Computed values

| Crystal | Symmetry | Functional | Result |
|---|---|---|---|
| La4Sn5Ge2 | P2/m | r2SCAN | unit-cell volume (Z = 1) 313.9 Å³ |
| RbHoSe4 | P4/nbm | r2SCAN+rVV10 | unit-cell volume 328.7 Å³; number of atoms in the cell 12 |
| AgGaGe2Se6 | Cc | r2SCAN+rVV10 | unit-cell volume 1054 Å³; number of atoms in the cell 40 |
| Mo4TeSSe6 | Cm | rVV10 | unit-cell volume 518.5 Å³; number of atoms in the cell 24; volume per atom 21.61 Å³ |
| TaNbO5 | P2/m | PBEsol | unit-cell volume 192.5 Å³; number of atoms in the cell 14; volume per atom 13.75 Å³ |
| Al3GaB2N6 | P1 | PET-MAD-S 1.6+D3(BJ) (machine-learned potential) | unit-cell volume 104.7 Å³; number of formula units Z 1 |
| Pd2HgSe3 | P-3m1 | PET-OMat-S (machine-learned potential) | unit-cell volume (Z = 2) 263.8 Å³ |
| Sc2CF2 | P-3m1 | r2SCAN+rVV10 | unit-cell volume (5 atoms) 60.77 Å³ |
| Fe2CoPt6Ni3 | C2/m | optPBE-vdW | unit-cell volume 331.9 Å³; number of formula units Z 2 |
| CuAgAl2Te4 | I-4 | mBEEF | unit-cell volume 459.2 Å³; number of formula units Z 2 |
| Li2Ho2Zn15 | R-3m | r2SCAN+rVV10 | unit-cell volume (hexagonal axes) 867.0 Å³; number of formula units Z 3 |
| RbAlSi | P6_3/mmc | vdW-DF3-opt2 | unit-cell volume (Z = 2) 179.9 Å³ |
| ScBa2BiO6 | P4/mmm | RPBE | unit-cell volume 162.0 Å³; number of atoms in the cell 10 |
| CsHgBrI2 | P2_1/m | optB88-vdW | unit-cell volume (Z = 2) 439.9 Å³ |
| Ta4NbRu5 | P4/mmm | r2SCAN | unit-cell volume 158.1 Å³; number of formula units Z 1 |
| SrZn3Te4 | I-42m | r2SCAN | unit-cell volume 535.2 Å³; number of atoms in the cell 16 |
| Mg3Ir2ZnSi2 | P3m1 | rVV10 | unit-cell volume 133.1 Å³; number of formula units Z 1 |
| Nb3Al3C5 | P6_3/mmc | PBEsol | unit-cell volume (Z = 2) 243.4 Å³ |
| Cd2ZnSTe2 | Cm | r2SCAN | unit-cell volume (Z = 2) 352.8 Å³ |
| NbAl3 (niobium trialuminide) | P4/mmm | PET-OMAD-S (machine-learned potential) | unit-cell volume 65.44 Å³; number of atoms in the cell 4 |
| SrNiC2 | Amm2 | r2SCAN | unit-cell volume (8 atoms) 112.2 Å³; volume per atom 14.03 Å³ |
| MgV2Al4Si | Pmm2 | PBE | unit-cell volume (8 atoms) 118.2 Å³ |
| Cd2ZnS2Te | Imm2 | PBEsol | unit-cell volume (12 atoms) 307.6 Å³; volume per atom 25.64 Å³ |
| La3Ru2Sn3 | Cmcm | r2SCAN | unit-cell volume 844.2 Å³; number of formula units Z 4 |
| InAl2PAs2 | I-4m2 | GFN1-xTB (tight binding) | unit-cell volume (Z = 2) 279.2 Å³ |
| SrGa3Al | I4mm | r2SCAN | unit-cell volume 212.7 Å³; number of formula units Z 2 |
| NaAg5In7 | Imm2 | r2SCAN | unit-cell volume 571.2 Å³; number of formula units Z 2 |
| chalcopyrite CuAlSe2 | I-42d | MACE-MPA-0 (machine-learned potential) | unit-cell volume (Z = 4) 356.5 Å³ |
| Cs3TeI | Pnma | PBE | unit-cell volume 1264 Å³; number of formula units Z 4 |
| Cd3ZnS4 | P-43m | PBEsol | unit-cell volume (8 atoms) 185.7 Å³ |
| cubic nitrogen dioxide | - | HSE06+D3(BJ) | unit-cell volume (36 atoms) 497.1 Å³; volume per atom 13.81 Å³ |
| Zr5CuSi3 | P6_3/mcm | r2SCAN | unit-cell volume 327.1 Å³; number of formula units Z 2; volume per atom 18.17 Å³ |